Computed values

monoclinic wolframite-type cupric tungstate (P2/c, No. 13) / r²SCAN / distance to the convex hull 16 meV/atom / cohesive energy (E_coh) 5.65 eV/atom / mass per unit volume 7.93 g/cc / formation energy per atom including spin-orbit coupling -1.774 eV/atom [experiment: CuWO4 (P-1): density 7.5 g/cm³ (298 K), formation enthalpy -1105 kJ/mol (298 K)]
Li3YTe3 (R-3, No. 148) / r2SCAN+rVV10 / distance to the convex hull 33 meV/atom / cohesive energy (E_coh) 3.74 eV/atom / mass per unit volume 4.27 g/cc / formation energy per atom including spin-orbit coupling -1.340 eV/atom
NaLa2RhO6 (P2_1/c, No. 14) / r²SCAN / distance to the convex hull 0.0 meV/atom / cohesive energy (E_coh) 5.61 eV/atom / mass per unit volume 6.27 g/cc
LaVO3 (lanthanum vanadium trioxide) (Imma, No. 74) / r2SCAN+U / distance to the convex hull 0.0 meV/atom / mass per unit volume 6.53 g/cc
TlHoGeCl6 (P312, No. 149) / r2SCAN+rVV10 (remark: 4f levels left out) / distance to the convex hull 46 meV/atom / mass per unit volume 3.99 g/cc / formation energy per atom including spin-orbit coupling -1.749 eV/atom
C14H18Cl2N2Pt (P2_1/c, No. 14) / r2SCAN+rVV10 / distance to the convex hull 152 meV/atom / cohesive energy (E_coh) 4.71 eV/atom / mass per unit volume 2.20 g/cc / formation energy per atom including spin-orbit coupling -0.163 eV/atom
MoP4O12 (C2/c, No. 15) / r2SCAN+U / distance to the convex hull 33 meV/atom / mass per unit volume 3.13 g/cc [experiment: MoP4O12 (phase not stated): density 3.28 g/cm³ (powder, 273 K)]
Sr2PuRuO6 (P2_1/c, No. 14) / r2SCAN+U / distance to the convex hull 38 meV/atom / mass per unit volume 7.36 g/cc
AuSe6Br2 (P-1, No. 2) / r2SCAN+rVV10 / distance to the convex hull 27 meV/atom / cohesive energy (E_coh) 2.61 eV/atom / mass per unit volume 5.65 g/cc / formation energy per atom including spin-orbit coupling -0.053 eV/atom
NaH4F5 (I41/a) / r²SCAN / distance to the convex hull 0.0 meV/atom / cohesive energy (E_coh) 3.45 eV/atom / mass per unit volume 1.99 g/cc
NaAlNpO5 (C2/c, No. 15) / r²SCAN / distance to the convex hull 76 meV/atom / cohesive energy (E_coh) 5.82 eV/atom / mass per unit volume 5.49 g/cc / formation energy per atom including spin-orbit coupling -2.950 eV/atom
Sr8P5Br (I-4) / r2SCAN+rVV10 / distance to the convex hull 0.0 meV/atom / cohesive energy (E_coh) 3.94 eV/atom / mass per unit volume 3.90 g/cc
Sr2RhRuO8 (P1) / r²SCAN / distance to the convex hull 117 meV/atom / cohesive energy (E_coh) 4.75 eV/atom / mass per unit volume 4.84 g/cc
ZrVCl6 (P-31c, No. 163) / r2SCAN+U+rVV10 / distance to the convex hull 0.0 meV/atom / mass per unit volume 2.99 g/cc
Rb3TlSb2 (Ibam, No. 72) / r2SCAN+rVV10 / distance to the convex hull 28 meV/atom / cohesive energy (E_coh) 2.19 eV/atom / mass per unit volume 4.50 g/cc / formation energy per atom including spin-orbit coupling -0.459 eV/atom
C4H18Cl2CuN10O2 (P-1, No. 2) / r2SCAN+rVV10 / distance to the convex hull 53 meV/atom / cohesive energy (E_coh) 4.06 eV/atom / mass per unit volume 1.85 g/cc
BiRuSbO6 (P-31c) / r²SCAN / distance to the convex hull 69 meV/atom / cohesive energy (E_coh) 4.47 eV/atom / mass per unit volume 7.36 g/cc / formation energy per atom including spin-orbit coupling -1.277 eV/atom
CsIrTe2 (R3m) / r2SCAN+rVV10 / distance to the convex hull 59 meV/atom / cohesive energy (E_coh) 3.97 eV/atom / mass per unit volume 7.93 g/cc / formation energy per atom including spin-orbit coupling -0.609 eV/atom
K2Hg3F8 (C2/m) / r²SCAN / distance to the convex hull 33 meV/atom / cohesive energy (E_coh) 2.79 eV/atom / mass per unit volume 5.51 g/cc / formation energy per atom including spin-orbit coupling -2.000 eV/atom
CdGaAlSe4 (I-4, No. 82) / r2SCAN+rVV10 / distance to the convex hull 1 meV/atom / cohesive energy (E_coh) 3.55 eV/atom / mass per unit volume 4.89 g/cc
CsCrI3 (caesium chromium triiodide) (Pbcn, No. 60) / r2SCAN+U+rVV10 / distance to the convex hull 0.0 meV/atom / mass per unit volume 4.80 g/cc / formation energy per atom including spin-orbit coupling -1.064 eV/atom
Li3PaSn2Se6 (C2/m, No. 12) / r²SCAN / distance to the convex hull 24 meV/atom / cohesive energy (E_coh) 3.88 eV/atom / mass per unit volume 5.47 g/cc / formation energy per atom including spin-orbit coupling -1.144 eV/atom
LiPbPuCl6 (P-31c, No. 163) / r2SCAN+rVV10 / distance to the convex hull 59 meV/atom / cohesive energy (E_coh) 3.83 eV/atom / mass per unit volume 4.55 g/cc / formation energy per atom including spin-orbit coupling -1.971 eV/atom
TiO(SO4) (Pnma) / r²SCAN / distance to the convex hull 6 meV/atom / cohesive energy (E_coh) 5.33 eV/atom / mass per unit volume 2.76 g/cc [experiment: TiO(SO4) (orthorhombic, Pmn21): density 2.96 g/cm³]
CuPdF6 (P-1, No. 2) / r²SCAN / distance to the convex hull 0.0 meV/atom / cohesive energy (E_coh) 3.27 eV/atom / mass per unit volume 4.95 g/cc
KYMgBr6 (P-31c, No. 163) / r2SCAN+rVV10 / distance to the convex hull 21 meV/atom / cohesive energy (E_coh) 3.73 eV/atom / mass per unit volume 3.51 g/cc
MoBr6 (R-3, No. 148) / r2SCAN+rVV10 / distance to the convex hull 2 meV/atom / cohesive energy (E_coh) 2.62 eV/atom / mass per unit volume 4.79 g/cc
Ba3GaAs3 (Pnma, No. 62) / r2SCAN+rVV10 / distance to the convex hull 42 meV/atom / cohesive energy (E_coh) 3.90 eV/atom / mass per unit volume 5.26 g/cc [experiment: Ba3GaAs3 (orthorhombic): density 5.17 g/cm³ (200 K, calculated from X-ray cell)]
Pb4MgSe5 (R-3m, No. 166) / r2SCAN+rVV10 / distance to the convex hull 32 meV/atom / cohesive energy (E_coh) 3.57 eV/atom / mass per unit volume 7.61 g/cc / formation energy per atom including spin-orbit coupling -0.713 eV/atom
defect chalcopyrite mercury gallium sulfide / r²SCAN / distance to the convex hull 0.0 meV/atom / cohesive energy (E_coh) 3.24 eV/atom / mass per unit volume 4.85 g/cc / formation energy per atom including spin-orbit coupling -0.681 eV/atom [experiment: density 5 g/cm³ (defect chalcopyrite)]
CaCuF4 (I4_1/a, No. 88) / r²SCAN / distance to the convex hull 77 meV/atom / cohesive energy (E_coh) 4.56 eV/atom / mass per unit volume 3.91 g/cc
Fr3Ir2O6 (R-3) / r²SCAN / distance to the convex hull 4 meV/atom / mass per unit volume 8.30 g/cc / formation energy per atom including spin-orbit coupling -1.208 eV/atom